At the DFT (r2SCAN) level, Ag2CdSiTe4 (space group I-4) shows a cell volume (16 atoms) of 505.9 Å³. According to PBE0, monoclinic Sc₃Cd₃Sb₃SeS₂ (space group Cm) has a unit-cell volume of 744.3 Å³ and a number of formula units Z of 2. At the B3LYP level, monoclinic BiZn₁₆Mg₇As₁₆ (space group C2/m) shows a cell volume (Z = 2) of 1652 Å³ and a volume per atom of 20.65 Å³. According to DFT (PBE), orthorhombic Mn₃B₄ (space group Immm) has a cell volume (Z = 2) of 111.3 Å³ and a volume per atom of 7.950 Å³.